DFT results

According to HSE03, HgTlAs3O6 (space group R3) has a cell volume V (hexagonal axes, Z = 3) of 658.5 Å³.

According to r2SCAN+rVV10, tetragonal Cu1 H2 K1 (space group I4/mcm) has a conventional cell volume (16 atoms) of 241.0 Å³.

According to revPBE, bcc elemental potassium has a unit cell volume (2 atoms) of 158.2 Å³.

According to r²SCAN, monoclinic Ba2 O9 Rb2 U2 (space group C2) has a volume of the conventional unit cell (30 atoms) of 543.3 Å³ and a volume per atom of 18.11 Å³.

According to r2SCAN+D3(BJ), trigonal Be1 O2 Zn1 (space group P3m1) has a cell volume V (4 atoms) of 36.74 Å³.

At the optB88-vdW level, NiAs-type nickel bismuthide (space group P63/mmc) shows a unit cell volume of 79.79 Å³, a number of formula units Z of 2 and a volume per atom of 19.95 Å³.

According to r²SCAN, orthorhombic As1 Sb3 Sc4 (space group Cmmm) has a unit cell volume of 387.0 Å³, a number of formula units Z of 2 and a volume per atom of 24.19 Å³.

At the rVV10 level, monoclinic Se1 Te7 W4 (space group Pm) shows a unit cell volume of 312.0 Å³ and a number of atoms in the cell of 12.

According to optB86b-vdW, monoclinic Ag2 Ca1 S2 Se2 Si1 (space group C2) has a volume of the unit cell of 358.6 Å³ and a number of atoms in the cell of 16.

According to r2SCAN+SOC, Cu3VS3Se (space group R3m) has a cell volume V (hexagonal axes) of 479.3 Å³, a number of atoms in the cell of 24 and a volume per atom of 19.97 Å³.

At the WC level, In2Ga2P2SbAs (space group Cm) shows a cell volume (16 atoms) of 416.5 Å³ and a volume per atom of 26.03 Å³.

According to LDA, cubic C3 Hf4 N1 (space group Pm-3m) has a cell volume V (8 atoms) of 94.25 Å³ and a volume per atom of 11.78 Å³.

According to GGA-PBEsol, triclinic Al1 Cd1 Sc1 Se3 Te1 (space group P1) has a unit cell volume of 198.0 Å³ and a number of formula units Z of 1.

According to HSE, tetragonal Al1 Mg3 Sc4 (space group P4/mmm) has a cell volume of 177.4 Å³ and a number of atoms in the cell of 8.

According to r2SCAN0, tetragonal Br4 Cl2 K2 Se1 (space group I4/m) has a volume of the conventional unit cell of 541.6 Å³ and a number of atoms in the cell of 18.

According to PET-OMat-S (machine-learned potential), B2 uranium monoantimonide has a unit cell volume of 51.71 Å³, a number of atoms in the cell of 2 and a volume per atom of 25.85 Å³.

At the rev-vdW-DF2 level, monoclinic B1 In1 N2 (space group Cm) shows a volume of the unit cell of 320.3 Å³ and a number of atoms in the cell of 24.

At the r2SCAN+rVV10 level, monoclinic Ge1 P1 S1 (space group C2) shows a cell volume of 556.1 Å³, a number of atoms in the cell of 24 and a volume per atom of 23.17 Å³.

At the GGA-PBEsol level, orthorhombic Nb1 Sb2 Ta1 (space group Imm2) shows a conventional cell volume of 167.4 Å³, a number of formula units Z of 2 and a volume per atom of 20.92 Å³.

At the GGA-PBEsol level, tetragonal As1 Au2 Cu1 Te4 (space group I-42m) shows a volume of the conventional unit cell of 458.0 Å³ and a number of atoms in the cell of 16.

According to GGA-PBEsol, InGa2BN4 (space group R3m) has a unit cell volume (hexagonal axes, 24 atoms) of 263.1 Å³.

According to r²SCAN, orthorhombic permanganate of potash (space group Pnma) has a cell volume (24 atoms) of 375.9 Å³.

According to LDA, orthorhombic O2 Pb1 Sn1 (space group Cmc21) has a cell volume V (Z = 4) of 269.8 Å³.

According to vdW-DF-cx, trigonal C3 Ge1 Si4 (space group P3m1) has a conventional cell volume of 107.9 Å³ and a number of atoms in the cell of 8.

According to PBE+D4, zinc blende mercury(II) selenide has a volume of the unit cell (8 atoms) of 238.5 Å³ and a volume per atom of 29.81 Å³.

According to HSE, hexagonal Ni1 Sn1 (space group P63/mmc) has a unit cell volume (4 atoms) of 67.67 Å³.

According to r²SCAN, monoclinic C2 N3 Zr8 (space group C2/m) has a volume of the unit cell of 398.1 Å³, a number of atoms in the cell of 26 and a volume per atom of 15.31 Å³.

According to GGA-PBE, Tl2WCl6 (space group Fm-3m) has a cell volume (36 atoms) of 1022 Å³ and a volume per atom of 28.39 Å³.

According to GFN1-xTB (tight binding), AlB4N3As2 (space group R3m) has a cell volume V (hexagonal axes, Z = 3) of 301.5 Å³.

According to r2SCAN+SOC, Zr4CuAu3AlGa3 (space group R3m) has a volume of the unit cell (hexagonal axes) of 713.0 Å³, a number of formula units Z of 3 and a volume per atom of 19.81 Å³.

According to r2SCAN+rVV10, tetragonal Au1 B1 I4 (space group P-42c) has a volume of the unit cell (12 atoms) of 418.2 Å³.

According to r²SCAN, hexagonal CmCl3 (space group P63/m) has a unit cell volume (8 atoms) of 201.7 Å³ and a volume per atom of 25.21 Å³.